Computed values

SG4 predicts that CuAgNiSn₂ in P3m1 has a conventional cell volume of 86.17 Å³ and a number of atoms in the cell of 5. LDA gives graphite (C) in P6₃/mmc a conventional cell volume of 34.00 Å³ and a number of atoms in the cell of 4. PBEsol gives RbPN₂ in Fd-3m a conventional cell volume of 420.6 Å³, a number of formula units Z of 8 and a volume per atom of 13.14 Å³. r2SCAN+rVV10 gives RaIBr in F-43m a conventional cell volume (12 atoms) of 542.2 Å³. r2SCAN gives SnSiO₄ in P-3m1 a conventional cell volume of 261.0 Å³, a number of formula units Z of 2 and a volume per atom of 21.75 Å³. r2SCAN gives SrNb₂V₂O₁₁ in R-3m a conventional cell volume (hexagonal axes) of 719.5 Å³, a number of formula units Z of 3 and a volume per atom of 14.99 Å³. rev-vdW-DF2 predicts that CuBr2 in C2/m has a conventional cell volume (Z = 2) of 148.1 Å³ and a volume per atom of 24.68 Å³. OFR2 gives Ti₂InN in P6₃/mmc a conventional cell volume of 112.9 Å³ and a number of formula units Z of 2. PBE gives Mn2HfTiO6 in R3 a conventional cell volume (hexagonal axes, 30 atoms) of 351.2 Å³. rVV10 gives W₂VS₅Te in P3m1 a conventional cell volume of 175.5 Å³, a number of formula units Z of 1 and a volume per atom of 19.50 Å³. r2SCAN gives Pb₄HgSe₅ in I4/mmm a conventional cell volume of 571.2 Å³ and a number of atoms in the cell of 20. HSE03+SOC predicts that HfCuPd₃Zn in R3m has a conventional cell volume (hexagonal axes, 18 atoms) of 283.9 Å³. r2SCAN+rVV10 gives CsAgIn₂Te₄ in P3₁21 a conventional cell volume of 872.2 Å³, a number of formula units Z of 3 and a volume per atom of 36.34 Å³. PBE predicts that Te in P3₁21 has a conventional cell volume (3 atoms) of 102.0 Å³. r2SCAN+rVV10 gives C₁₂H₃₀IKN₆O₆ in R-3 a conventional cell volume (hexagonal axes, 168 atoms) of 1546 Å³. r2SCAN+D3(BJ)-ATM+SOC gives In₃PAsN in Imm2 a conventional cell volume of 269.2 Å³ and a number of formula units Z of 2.